First-principles data

formula	method	remark	result
GaAs/Al0.25Ga0.75As0.3125P0.6875 heterojunction, pseudomorphic on GaAs(001)	HSE06 with spin–orbit coupling	-	electron barrier from the first layer into the second 0.120 eV; hole barrier from the first layer into the second 0.330 eV; calculated first layer's gap 1.30 eV; calculated second layer's gap 1.75 eV
BaHf0.5Ti0.5O3/BaSnO3 heterojunction, pseudomorphic on BaSnO3(001)	a dielectric-dependent hybrid with spin–orbit coupling	this method failed a lab check: barrier for electrons	electron barrier from the first layer into the second -1.55 eV
Al0.5Ga0.5As0.875P0.125/GaAs on GaAs(001)	HSE06 with spin–orbit coupling	-	electron barrier from the first layer into the second -0.291 eV; hole barrier from the first layer into the second -0.332 eV; calculated first layer's gap 1.928 eV; calculated second layer's gap 1.304 eV
In0.6875Ga0.3125As/In0.3125Al0.6875As on In0.5Al0.5As(001)	HSE06 with spin–orbit coupling	-	electron barrier from the first layer into the second 0.898 eV; hole barrier from the first layer into the second 0.350 eV; calculated first layer's gap 0.479 eV; calculated second layer's gap 1.73 eV